## rhombohedral Ba3O9Y4 [R3, no. 146]
r2SCAN results
volume of the unit cell (hexagonal axes, Z = 3): 817.9 Å³

## MgLaRu2Ge2 [P4mm]
PBEsol results
cell volume V: 116.8 Å³
number of formula units Z: 1

## scheelite-type CsTcO4 [I41/a]
PBEsol results
volume of the unit cell: 499.4 Å³
number of formula units Z: 4

## BiSbTe2I2 [Pm]
optB88-vdW results
cell volume: 234.8 Å³
number of atoms in the cell: 6

## rhombohedral Ba2C19Mg7Sc8Zr16 [R-3m, no. 166]
r2SCAN results
conventional cell volume (hexagonal axes, 156 atoms): 2775 Å³
volume per atom: 17.79 Å³

## tetragonal Se4SnTi [I-4, no. 82]
PBE results
cell volume V: 382.8 Å³
number of atoms in the cell: 12
volume per atom: 31.90 Å³

## body-centered cubic Ta
WC results
conventional cell volume: 35.60 Å³
number of atoms in the cell: 2

## CdI2-type Cl2Mg
PBEsol+D3(BJ) results
unit cell volume: 62.15 Å³
number of formula units Z: 1

## orthorhombic ordered PtGe0.5Si0.5 [Pmc21, no. 26]
SevenNet-0 (machine-learned potential) results
unit cell volume: 131.0 Å³
number of atoms in the cell: 8

## beta-Co
PBEsol results
volume of the conventional unit cell (4 atoms): 41.44 Å³

## BaSbO3 [R-3]
r2SCAN results
unit cell volume (hexagonal axes): 457.8 Å³
number of atoms in the cell: 30

## orthorhombic O5V2 [Pna21, no. 33]
r2SCAN results
unit-cell volume: 408.8 Å³
number of atoms in the cell: 28

## rhombohedral BrF2Na [R-3m, no. 166]
PET-OMat-S (machine-learned potential) results
unit cell volume (hexagonal axes, 12 atoms): 230.1 Å³

## In2Ga2AsSb2P [Pm]
r2SCAN results
cell volume: 222.9 Å³
number of atoms in the cell: 8

## hexagonal CrN [P-6m2, no. 187]
LDA results
cell volume V: 15.28 Å³
number of atoms in the cell: 2

## tetragonal CuIrTi [I4mm, no. 107]
r2SCAN-L results
volume of the unit cell: 84.73 Å³
number of atoms in the cell: 6
volume per atom: 14.12 Å³

## orthorhombic Co5GaY5 [Cmcm, no. 63]
r2SCAN+rVV10 results
unit cell volume (44 atoms): 860.6 Å³

## orthorhombic CsNa2O6RbZr2 [Amm2, no. 38]
r2SCAN results
volume of the unit cell: 412.9 Å³
number of formula units Z: 2
volume per atom: 17.20 Å³

## tetragonal Al4AsN2P [I-4, no. 82]
PET-OMat-S (machine-learned potential) results
unit-cell volume (16 atoms): 245.1 Å³

## Pb2ZnSnSe4 [P2/m]
HISS results
volume of the conventional unit cell (8 atoms): 206.9 Å³

## InCuO [Cmme]
LDA results
unit cell volume: 194.6 Å³
number of formula units Z: 4

## orthorhombic Cu5RhSc6 [Cmmm, no. 65]
r2SCAN results
volume of the unit cell: 405.6 Å³
number of atoms in the cell: 24
volume per atom: 16.90 Å³

## Hf2ZnIn [P4/mmm]
PBEsol results
cell volume V: 75.89 Å³
number of atoms in the cell: 4

## tetragonal GaNi2Rh [P4/mmm, no. 123]
r2SCAN results
unit cell volume (4 atoms): 48.52 Å³